Simulation summary

Lu3Sb5O12 (space group I-43m) / r²SCAN / electron DOS mass 10.09 m₀ / DOS effective mass md* for holes 7.19 m₀ / smallest splitting between the lowest and next conduction bands near the conduction band minimum 0.00 eV / smallest principal value of the conduction-band effective mass tensor 2.91 m₀ / electron effective mass in the heaviest direction 2.91 m₀ / energy of the lowest opposite-spin conduction state above the conduction band minimum 0.00 eV
Ba2Au3In6 (space group No. 189) / r²SCAN / volume per atom 27.3 Å^3/atom